Simulation summary

When DyFe3(BO3)4 (P3121) is calculated with r2SCAN+U, the shear modulus is 69.8 GPa, the Young's modulus is 184 GPa, the Poisson ratio is 0.32, the density is 4.74 g/cm³, the hydrostatic bulk modulus is 161 GPa and the universal anisotropy index is 0.76. We ran r2SCAN meta-GGA on Zr₄Ir₇Ge₆ (Im3̄m) and found that its states at Fermi level with spin-orbit coupling is 0.22 per eV per atom. When ordered Cd₀.₇₅Mg₀.₂₅S₀.₂₅Te₀.₇₅ (P3m1) is calculated with r2SCAN meta-GGA, the lowest optical phonon at the zone centre (negative if imaginary) is 23.96 cm⁻¹, the mean lattice thermal conductivity at 300 K is 3.792 W/(m K), the lattice thermal conductivity across the c axis at 300 K is 4.159 W/(m K), the lattice thermal conductivity along the c axis at 300 K is 3.057 W/(m K) and the mean lattice thermal conductivity at 300 K with a single isotope of each element is 3.853 W/(m K). We ran r2SCAN+rVV10 on the (100) facet of Cd₂ZnTe₂Se (Cmc2₁) and found that its surface ionization energy is 5.68 eV.